DFT results

r²SCAN predicts that La2NiPt6B (R-3m, rhombohedral) has a ⟨V_Bader⟩(La) of 20.0 Å3, a ⟨V_Bader⟩(Ni) of 12.4 Å3, a ⟨V_Bader⟩(Pt) of 20.6 Å3 and a ⟨V_Bader⟩(B) of 5.4 Å3. r²SCAN predicts that cinnabar (HgS) (P3221) has a calculated VBM–CBM gap of 1.88 eV. Measurements on it find a band gap of 2.0 eV (hexagonal, 300 K). r²SCAN gives Ba2Y(CO3)2F3 (Pbcn, orthorhombic) (temperature: 300 K) a percentage ratio of third-order to harmonic forces under classical thermal sampling of 14, a percentage contribution of four-phonon processes to the scattering of heat-carrying phonons of 15 and a wave-like tunneling share of κ_L in percent of 23. r²SCAN+rVV10 predicts that BaAcGaS4 (P21/m) has a hole effective mass along the b axis of 0.24 mₑ, a hole effective mass at 5° from the a axis of 3.0 mₑ and a valence-band hole effective mass at an angle of 5° to the reciprocal axis c* of 6.1 mₑ. r²SCAN predicts that ZrFe4Si2 (Pnnm, orthorhombic) has a site-projected magnetic moment of Zr of -0.08 Bohr magnetons and a site-projected magnetic moment of Si of -0.06 Bohr magnetons. r²SCAN+U gives Sr2CoO4 (Pmmn, orthorhombic) a nearest-neighbour bond length d(Co–O) of 1.78 Å and a nearest-neighbour bond length d(Sr–O) of 2.45 Å. r²SCAN gives the (021) surface of CaCo3O6 (Cmcm) an E_surf of 1.46 J/m². r²SCAN+U gives Ca2NpVO6 (P2_1/c, monoclinic) a cell volume per atom of 12.7 Å3/atom. HSE06 with spin–orbit coupling gives electrons in LaGaTiO5 (C2/c) a Seebeck coefficient (1e+18 cm⁻³ doping, 300 K) of -562 uV/K, a Seebeck coefficient (1e+19 cm⁻³ doping, 300 K) of -366 uV/K, a Seebeck coefficient (1e+20 cm⁻³ doping, 300 K) of -193 uV/K and a Seebeck coefficient (1e+21 cm⁻³ doping, 300 K) of -116 uV/K. r²SCAN predicts that Ba2Hf7O16 (R-3, rhombohedral) (temperature: 600 K) has a κ_L along a in a single 100 nm grain of 2.1 W/(m K), a single-grain lattice thermal conductivity κ_l (b axis, 100 nm grain) of 2.1 W/(m K) and a single-grain lattice thermal conductivity κ_l (c axis, 100 nm grain) of 2.5 W/(m K). SevenNet-0 (machine-learned potential) predicts that ScInSe2 (Amm2, orthorhombic) (at the lattice parameters of PrInSe2) has a lowest ω_opt(Γ) (< 0 if imaginary) of -56.59 cm^-1. r²SCAN with HSE06 band edges gives a gallium monovacancy in GaVO4 (Cmcm, orthorhombic) (remark: further charges may be stable) a (+/2+) thermodynamic transition level above the valence band edge of 0.64 eV, a (+/2+) thermodynamic transition level below the conduction band edge of 4.12 eV, a (0/+) thermodynamic transition level above the valence band edge of 0.96 eV, a (0/+) thermodynamic transition level below the conduction band edge of 3.80 eV, a (-/0) thermodynamic transition level above the valence band edge of 1.37 eV and a (-/0) thermodynamic transition level below the conduction band edge of 3.40 eV. r²SCAN gives Fe3Al2Si4 (Cmcm) a thermal expansion coefficient along the a axis at room temperature of 4.6 ppm/°C, a thermal expansion coefficient along the b axis at room temperature of 10.2 ppm/°C and a lattice thermal expansion coefficient (1/c)(dc/dT) at room temperature of 10.5 ppm/°C. HSE06 gives a molybdenum monovacancy in scheelite-type BaMoO4 (I4_1/a, tetragonal) a (+/2+) thermodynamic transition level above the valence band edge of 1.63 eV, a (+/2+) thermodynamic transition level below the conduction band edge of 3.95 eV, a (0/+) thermodynamic transition level above the valence band edge of 2.67 eV, a (0/+) thermodynamic transition level below the conduction band edge of 2.91 eV, a (-/0) thermodynamic transition level above the valence band edge of 3.94 eV and a (-/0) thermodynamic transition level below the conduction band edge of 1.64 eV. HSE06+D3 predicts that C10H4O2S4 (P-1, triclinic) (remark: doubtful) has an effective mass of electrons of 2.73 mₑ. r²SCAN+U predicts that MnTi(BO3)2 (R-3) has an elastic constant C11 of 342 GPa, an elastic constant C12 of 111 GPa, an elastic constant C13 of 90.4 GPa, an elastic constant C33 of 190 GPa, an elastic constant C44 of 57.4 GPa and an elastic constant C14 of 20.0 GPa. strained cells' levels (r²SCAN, without spin-orbit coupling) gives cubic Hf3N4 a CBM deformation potential E_def of 1.2 eV. r²SCAN+rVV10 predicts that YBiOS2 (P4/nmm) has an exfoliation energy per unit area of 35.1 meV Å⁻², an energy per atom required to isolate a layer from the bulk of 53 meV/atom, an ionization potential of the 2D sheet of 5.00 eV and an electron affinity of the monolayer of 4.02 eV. r²SCAN gives ordered Hf0.25Ti0.75O2 (Immm, orthorhombic) (-0.8% uniaxial strain parallel to [100]) an orientationally averaged effective hole mass (harmonic average) of 2.509 mₑ, a strain energy per atom of 0.894 meV/atom and a uniaxial stress (tension positive) of -3.292 GPa. r²SCAN+rVV10 predicts that LaSc3Te6 (P2_1/m, monoclinic) has a mean Bader charge on lanthanum atoms of 1.69 e, a mean Bader charge on scandium atoms of 1.69 e and a mean Bader charge on tellurium atoms of -1.13 e. r²SCAN+U predicts that a random substitutional alloy of MnxFe1−xSiO3 (x = 0.25) (P2_1/c, monoclinic) has a mean abs. μ_spin in Fe spheres of 3.43 Bohr magnetons and a mean abs. μ_spin in Mn spheres of 4.18 Bohr magnetons. r²SCAN gives TiNbRu3Ga (Amm2, orthorhombic) (+3% uniaxial strain parallel to [001]) a lowest ω_opt(Γ) (< 0 if imaginary) of 119.7 cm^-1. r²SCAN+rVV10 predicts that C28H20Fe2N4O20Sr (P-1, triclinic) has a B_0 of 25 GPa. r²SCAN+rVV10 predicts that glassy Ta2O5–SiO2–GeO2 (58.7 mol% Ta2O5, 22.2 mol% SiO2, 19 mol% GeO2) (remark: a learned potential made the glass) has a mass density of 6.407 g/cm^3, a modulus of elasticity in tension of 80.2 GPa, an average number of nearest neighbors per cation of 5.15, a bond length averaged over all bonds of 1.889 Å and an energy of formation ΔE_f of -2.87 eV atom⁻¹.